Calculations on Ag3AsF8 (C222, No. 21) with r2SCAN+rVV10 yield an E_hull of 116 meV atom⁻¹, a cohesive energy of the solid of 3.31 eV atom⁻¹ and a calculated density of 4.86 g/cm3.

Calculations on CuFe3P4O16 (Pm, No. 6) with r2SCAN+U yield an E_hull of 33 meV atom⁻¹ and a calculated density of 3.61 g/cm3.

Calculations on Rb2Tl2PdO6 (C2/m) with r²SCAN yield an E_hull of 0.0 meV atom⁻¹, a cohesive energy of the solid of 3.44 eV atom⁻¹, a calculated density of 7.00 g/cm3 and a ΔE_f with SOC of -0.992 eV atom⁻¹.

Calculations on the cesium strontium cadmium chloride Cs3SrCd2Cl9 (P-3m1, No. 164) with r2SCAN+rVV10 yield an E_hull of 13 meV atom⁻¹, a cohesive energy of the solid of 3.39 eV atom⁻¹ and a calculated density of 3.73 g/cm3.

Calculations on the rubidium tungsten fluoride Rb3WF7 (P4/mbm, No. 127) with r2SCAN+U yield an E_hull of 14 meV atom⁻¹ and a calculated density of 4.71 g/cm3.

Calculations on In2TeSe2 (I41md, No. 109) with r2SCAN+rVV10 yield an E_hull of 9 meV atom⁻¹, a cohesive energy of the solid of 3.22 eV atom⁻¹, a calculated density of 5.05 g/cm3 and a ΔE_f with SOC of -0.579 eV atom⁻¹.

With r²SCAN, we obtain for Mg6Sb2PN (Fm-3m, No. 225) an E_hull of 65 meV atom⁻¹, a cohesive energy of the solid of 3.00 eV atom⁻¹, a calculated density of 3.73 g/cm3 and a ΔE_f with SOC of -0.648 eV atom⁻¹.

With r2SCAN+rVV10, we obtain for C5H2F4N2 (P21/c, No. 14) an E_hull of 248 meV atom⁻¹, a cohesive energy of the solid of 5.01 eV atom⁻¹ and a calculated density of 2.02 g/cm3.